First-principles data

[r²SCAN with HSE06 band edges] RuPSe [No. 14], Cl-for-Se substitution, in the growth regime where the defect forms most readily: defect formation energy ΔH_D,q (q = +1, E_F = E_V) = 0.89 eV, defect formation energy ΔH_D,q (q = 0, E_F = E_V) = 1.34 eV, defect formation energy ΔH_D,q (q = -1, E_F = E_V) = 2.05 eV
[r²SCAN with HSE06 band edges] AlN [Fm-3m], interstitial Al, in the growth that favours it most (remark: further charges may be stable): defect formation energy ΔH_D,q (q = -3, E_F = E_V) = 32.04 eV
[r²SCAN+rVV10 with HSE06 band edges] romarchite (SnO), H in an interstitial position, in the growth regime where the defect forms most readily: defect formation energy ΔH_D,q (q = +1, E_F = E_V) = 1.74 eV, defect formation energy ΔH_D,q (q = 0, E_F = E_V) = 2.00 eV, defect formation energy ΔH_D,q (q = -1, E_F = E_V) = 2.65 eV
[r²SCAN with HSE06 band edges] CdAl4As4Se [No. 160], N-for-Se substitution, in the growth regime where the defect forms most readily: defect formation energy ΔH_D,q (q = 0, E_F = E_V) = 3.36 eV, defect formation energy ΔH_D,q (q = -1, E_F = E_V) = 3.44 eV
[r²SCAN with HSE06 band edges] Ag2BeGeSe4 [No. 82], Sb-for-Ge substitution, in the growth regime where the defect forms most readily: defect formation energy ΔH_D,q (q = +1, E_F = E_V) = 0.07 eV, defect formation energy ΔH_D,q (q = 0, E_F = E_V) = 1.00 eV, defect formation energy ΔH_D,q (q = -1, E_F = E_V) = 2.26 eV
[r²SCAN with HSE06 band edges] BiRhS [No. 198], H in an interstitial position, in the growth regime where the defect forms most readily: defect formation energy ΔH_D,q (q = +1, E_F = E_V) = 0.89 eV, defect formation energy ΔH_D,q (q = 0, E_F = E_V) = 1.82 eV
[r²SCAN with HSE06 band edges] BiSc(BO3)2 [No. 148], Si-for-B substitution, in the growth regime where the defect forms most readily: defect formation energy ΔH_D,q (q = +1, E_F = E_V) = -0.05 eV, defect formation energy ΔH_D,q (q = 0, E_F = E_V) = 3.62 eV, defect formation energy ΔH_D,q (q = -1, E_F = E_V) = 6.56 eV
[r²SCAN+rVV10 with HSE06 band edges] ilmenite TiSnO3, Sb-for-Sn substitution, in the growth regime where the defect forms most readily (remark: further charges may be stable): defect formation energy ΔH_D,q (q = 0, E_F = E_V) = 1.45 eV
[r²SCAN with HSE06 band edges] orthorhombic MgSiN2 [No. 33], Si-on-Mg antisite defect, in the growth regime where the defect forms most readily: defect formation energy ΔH_D,q (q = -4, E_F = E_V) = 25.15 eV
[r²SCAN with HSE06 band edges] LaAgOTe [P4/nmm], F on O's site, in the growth that favours it most: defect formation energy ΔH_D,q (q = +1, E_F = E_V) = -0.67 eV
[r²SCAN with HSE06 band edges] BiVO4 [No. 60], N-for-O substitution, 8d (0.15, 0.31, 0.04), at the defect's most favourable chemical potentials: defect formation energy ΔH_D,q (q = +3, E_F = E_V) = -1.40 eV, defect formation energy ΔH_D,q (q = +2, E_F = E_V) = -0.01 eV, defect formation energy ΔH_D,q (q = 0, E_F = E_V) = 3.53 eV, defect formation energy ΔH_D,q (q = -1, E_F = E_V) = 4.63 eV
[r²SCAN+rVV10 with HSE06 band edges] NbS4 [No. 15], F-for-S substitution, Wyckoff site 8f, x = 0.23, y = 0.31, z = 0.76, optimal growth conditions for forming this defect (remark: further charges may be stable): defect formation energy ΔH_D,q (q = 0, E_F = E_V) = 0.97 eV, defect formation energy ΔH_D,q (q = -1, E_F = E_V) = 1.47 eV
[r²SCAN with HSE06 band edges] perovskite CaZrS3 [Pnma], La on Ca's site, in the growth that favours it most: defect formation energy ΔH_D,q (q = +1, E_F = E_V) = -1.89 eV, defect formation energy ΔH_D,q (q = 0, E_F = E_V) = 0.13 eV
[r²SCAN with HSE06 band edges] InSbO4 [No. 14], N-for-O substitution, 4e (0.36, 0.71, 0.67), under optimal growth conditions for forming this defect (remark: further charges may be stable): defect formation energy ΔH_D,q (q = 0, E_F = E_V) = 3.27 eV, defect formation energy ΔH_D,q (q = -1, E_F = E_V) = 5.58 eV
[r²SCAN with HSE06 band edges] Zn2As2O7 [No. 15], F-for-O substitution, Wyckoff site 8f, x = 0.05, y = 0.35, z = 0.44, optimal growth conditions for forming this defect: defect formation energy ΔH_D,q (q = +1, E_F = E_V) = -1.46 eV, defect formation energy ΔH_D,q (q = 0, E_F = E_V) = 1.66 eV, defect formation energy ΔH_D,q (q = -1, E_F = E_V) = 3.78 eV
[r²SCAN+rVV10 with HSE06 band edges] GaAl2Sb3 [No. 9], Al-on-Ga antisite defect, in the growth regime where the defect forms most readily: defect formation energy ΔH_D,q (q = 0, E_F = E_V) = 0.02 eV
[r²SCAN with HSE06 band edges] ordered Ga0.25Al0.75N [No. 215], N-on-Al antisite defect, in the growth regime where the defect forms most readily: defect formation energy ΔH_D,q (q = +2, E_F = E_V) = 5.58 eV, defect formation energy ΔH_D,q (q = +1, E_F = E_V) = 6.88 eV, defect formation energy ΔH_D,q (q = 0, E_F = E_V) = 9.32 eV, defect formation energy ΔH_D,q (q = -1, E_F = E_V) = 11.99 eV, defect formation energy ΔH_D,q (q = -2, E_F = E_V) = 16.22 eV
[r²SCAN+rVV10 with HSE06 band edges] Cs3Pr2PmS6 [No. 12], S-site vacancy, 4i, frac. coords. 0.23 0 0.69, growth conditions minimizing the defect's E_form (remark: further charges may be stable): defect formation energy ΔH_D,q (q = +2, E_F = E_V) = -3.54 eV, defect formation energy ΔH_D,q (q = +1, E_F = E_V) = -1.57 eV
[r²SCAN with HSE06 band edges] zinc-blende GaAs, N in an interstitial position, in the growth regime where the defect forms most readily: defect formation energy ΔH_D,q (q = +1, E_F = E_V) = 3.88 eV, defect formation energy ΔH_D,q (q = 0, E_F = E_V) = 4.07 eV, defect formation energy ΔH_D,q (q = -1, E_F = E_V) = 4.76 eV, defect formation energy ΔH_D,q (q = -2, E_F = E_V) = 7.06 eV, defect formation energy ΔH_D,q (q = -3, E_F = E_V) = 8.17 eV
[r²SCAN with HSE06 band edges] K2Ag4S3 [No. 12], K self-interstitial, in the growth regime where the defect forms most readily: defect formation energy ΔH_D,q (q = +1, E_F = E_V) = 1.08 eV, defect formation energy ΔH_D,q (q = 0, E_F = E_V) = 1.94 eV
[r²SCAN+rVV10 with HSE06 band edges] K2GeAs2 [Ibam], interstitial Ge, in the growth that favours it most: defect formation energy ΔH_D,q (q = +3, E_F = E_V) = 1.38 eV, defect formation energy ΔH_D,q (q = +2, E_F = E_V) = 0.71 eV, defect formation energy ΔH_D,q (q = +1, E_F = E_V) = 1.04 eV, defect formation energy ΔH_D,q (q = 0, E_F = E_V) = 1.70 eV, defect formation energy ΔH_D,q (q = -1, E_F = E_V) = 2.78 eV, defect formation energy ΔH_D,q (q = -2, E_F = E_V) = 4.44 eV
[r²SCAN with HSE06 band edges] wolframite InTaO4 [P2/c], interstitial In, in the growth that favours it most (remark: further charges may be stable): defect formation energy ΔH_D,q (q = +3, E_F = E_V) = -6.24 eV, defect formation energy ΔH_D,q (q = +2, E_F = E_V) = -2.12 eV
[r²SCAN+rVV10 with HSE06 band edges] leiteite (ZnAs2O4), Al-for-Zn substitution, in the growth regime where the defect forms most readily: defect formation energy ΔH_D,q (q = +1, E_F = E_V) = -1.53 eV, defect formation energy ΔH_D,q (q = 0, E_F = E_V) = 2.01 eV, defect formation energy ΔH_D,q (q = -1, E_F = E_V) = 6.16 eV
[r²SCAN with HSE06 band edges] ordered Cd0.5Zn0.5SiP2 [No. 82], Nd-for-Cd substitution, in the growth regime where the defect forms most readily: defect formation energy ΔH_D,q (q = +1, E_F = E_V) = 0.98 eV, defect formation energy ΔH_D,q (q = 0, E_F = E_V) = 2.83 eV, defect formation energy ΔH_D,q (q = -1, E_F = E_V) = 4.96 eV, defect formation energy ΔH_D,q (q = -2, E_F = E_V) = 7.70 eV
[r²SCAN with HSE06 band edges] BaZn2(PO4)2 [P21/c], Zn on Ba's site, in the growth that favours it most: defect formation energy ΔH_D,q (q = 0, E_F = E_V) = 1.39 eV, defect formation energy ΔH_D,q (q = -1, E_F = E_V) = 6.29 eV, defect formation energy ΔH_D,q (q = -2, E_F = E_V) = 10.88 eV
[r²SCAN+rVV10 with HSE06 band edges] K4GeSe4 [No. 218], As-for-Se substitution, 24i, frac. coords. 0.1 0.35 0.61, growth conditions minimizing the defect's E_form: defect formation energy ΔH_D,q (q = +3, E_F = E_V) = 0.42 eV, defect formation energy ΔH_D,q (q = +2, E_F = E_V) = 0.20 eV, defect formation energy ΔH_D,q (q = +1, E_F = E_V) = 0.24 eV, defect formation energy ΔH_D,q (q = 0, E_F = E_V) = 1.18 eV, defect formation energy ΔH_D,q (q = -1, E_F = E_V) = 3.13 eV
[r²SCAN+rVV10 with HSE06 band edges] Cs3Al2Sb3 [P21/m], Te on Sb's site, site 2e at 0.68 0.25 0.27, in the growth that favours it most (remark: further charges may be stable): defect formation energy ΔH_D,q (q = +1, E_F = E_V) = -0.40 eV, defect formation energy ΔH_D,q (q = 0, E_F = E_V) = 0.81 eV
[r²SCAN+rVV10 with HSE06 band edges] Li2In2SiSe6 [No. 9], In-on-Li antisite defect, Wyckoff position 4a at (0.21, 0.3, 0.67), chemical potentials most favourable to the defect (remark: further charges may be stable): defect formation energy ΔH_D,q (q = +2, E_F = E_V) = -1.84 eV, defect formation energy ΔH_D,q (q = +1, E_F = E_V) = -0.35 eV, defect formation energy ΔH_D,q (q = 0, E_F = E_V) = 1.29 eV
[r²SCAN with HSE06 band edges] Cu2ZnSiSe2S2 [C2], S vacancy, in the growth that favours it most (remark: further charges may be stable): defect formation energy ΔH_D,q (q = 0, E_F = E_V) = 1.92 eV, defect formation energy ΔH_D,q (q = -1, E_F = E_V) = 3.29 eV, defect formation energy ΔH_D,q (q = -2, E_F = E_V) = 5.12 eV
[r²SCAN with HSE06 band edges] BaTeO3 [No. 11], H in an interstitial position, in the growth regime where the defect forms most readily: defect formation energy ΔH_D,q (q = +1, E_F = E_V) = -1.49 eV, defect formation energy ΔH_D,q (q = -1, E_F = E_V) = 4.78 eV
[r²SCAN with HSE06 band edges] 4H-SiC, Sb-for-C substitution, Wyckoff position 2b at (1/3, 2/3, 0.44), growth conditions that minimize the defect formation energy (remark: further charges may be stable): defect formation energy ΔH_D,q (q = +1, E_F = E_V) = 4.98 eV, defect formation energy ΔH_D,q (q = 0, E_F = E_V) = 8.02 eV
[r²SCAN with HSE06 band edges] Ca3In2Si3O12 [Ia-3d], Si vacancy, in the growth that favours it most (remark: further charges may be stable): defect formation energy ΔH_D,q (q = +3, E_F = E_V) = 1.78 eV, defect formation energy ΔH_D,q (q = +2, E_F = E_V) = 2.31 eV, defect formation energy ΔH_D,q (q = +1, E_F = E_V) = 4.00 eV, defect formation energy ΔH_D,q (q = 0, E_F = E_V) = 6.31 eV, defect formation energy ΔH_D,q (q = -1, E_F = E_V) = 9.32 eV